Simulation summary

r2SCAN meta-GGA run on Li2MgBr2Cl2 (space group Cmmm) finished: CBM effective mass = 0.35 m_0
r²SCAN+rVV10 run on Ge30As5Se65 glass (at.%) (remark: a learned potential made the glass; this method failed its lab check; its conductivities tend to be low) finished: Allen–Feldman thermal conductivity κAF at T = 100 K = 0.137 W/m·K, Allen–Feldman thermal conductivity κAF at T = 150 K = 0.147 W/m·K, Allen–Feldman thermal conductivity κAF at T = 200 K = 0.152 W/m·K, Allen–Feldman thermal conductivity κAF at T = 250 K = 0.155 W/m·K, Allen–Feldman thermal conductivity κAF at T = 400 K = 0.158 W/m·K, Allen–Feldman thermal conductivity κAF at T = 500 K = 0.159 W/m·K
r²SCAN shifted to the HSE06 gap run on KV2O13I3 (space group Ima2) finished: n∞ = 2.16, high-frequency relative permittivity = 4.67, index of refraction at 589 nm = 2.29, birefringence Δn at long wavelengths = 0.301, refractive-index anisotropy at 589 nm = 0.422, constringence = 9.6
HSE06 with spin–orbit coupling run on NiAs-type MgTe (space group P63/mmc), holes finished: maximum S²σ/τ at 300 K for abs(S) ≥ 100 μV/K = 5.2 ×10¹⁰ W/(m K² s)